compound; symmetry; system; theory; remark; result
Sc4C3; I-43d; -; r2SCAN; -; "calculated density 3.84 g/cc; E_hull (compound itself excluded from the hull) -47 meV per atom; crystal binding energy relative to isolated atoms 6.20 eV/atom"
K2Na2TiTe4; C222; +1% biaxial strain in the (100) plane; r2SCAN; without LO-TO splitting; highest Γ-point phonon frequency 288 cm^-1
Sc6PdS4; Cmcm; -; r2SCAN; -; "ε_2^inter(3 eV) 5.4; ε_2^inter(5 eV) 5.2"
LuGaBr; P-3m1; -; r2SCAN+rVV10; -; "phonon mean-free-path at a normalised accumulated thermal conductivity of 0.5 at 300 K (Peierls–Boltzmann equation, r²SCAN) 52.9 nm; four-phonon scattering rate of heat-carrying phonons normalized to their total rate at 300 K (Boltzmann equation, r2SCAN functional) 6.2 %"
CdCu2SiSe2S2; Fmm2; -; r2SCAN; -; "maximum phonon wavenumber 489 cm^-1; zone-center wavenumber ν_LO of the highest longitudinal mode 489 cm^-1; average phonon frequency ⟨ω⟩ 194 cm^-1; T_D derived from the average phonon frequency 371 K; widest phononic band gap 75 cm^-1; zero-point energy correction 36.0 meV per atom"
Ag5Se2S; Imm2; (100) surface, 8.8 Å film; LDA; -; mean density of states in a window of roughly ±0.2 eV centred on E_F 0.462 states/eV per atom
Ag6Pt7; R-3m; neutral Ag antisite on the Pt site (Ag_Pt) (6-fold site), 52-atom cell, Ag-rich growth conditions; PET-OMat-S (machine-learned potential); -; defect formation enthalpy ΔH_f 0.3 eV
Pd3Mg5; I4/mcm; -; r2SCAN; -; "ε_1 at 633 nm -12; imaginary part of the dielectric function at 633 nm 7.0"
Pd3S2; R32; -; r2SCAN; -; calculated VBM–CBM gap 0.0 eV
orthorhombic YMnO3; Pnma; -; r2SCAN+U and HSE06; -; maximum polar LO phonon wavenumber 705 cm^-1
Er2RhSi3; P63/mmc; -; r2SCAN; -; "ε_2^inter(3 eV) 14; ε_2^inter(5 eV) 9.8"
As2Te2Se; R-3m; -; r2SCAN; -; total magnetic moment per atom 0.0 μ_B/atom